| Formula | Symmetry | System | Theory | Result |
|---|---|---|---|---|
| AlSiS | #166 | calculated at 300 K | r2SCAN+rVV10 | κ_ph ∥ a 42 W/m·K; κ_L along b 42 W/m·K; κ_L along c 3.4 W/m·K |
| MgInGa4Se8 | #216 | - | r2SCAN | lowest q = 0 optical phonon frequency ν_opt (minus sign if imaginary) 50.49 cm^-1 |